First-principles data

| compound | space group | case | functional | remark | transition level above valence band (+1/-1) [eV] | transition level below conduction band (+1/-1) [eV] | transition level above valence band (-1/-3) [eV] |
|---|---|---|---|---|---|---|---|
| Zn4P6ON12 | I-43m, no. 217 | Zn on the N site (ZnN) | r2SCAN with HSE06 band edges | further charges may be stable | 2.85 | 1.79 | 4.56 |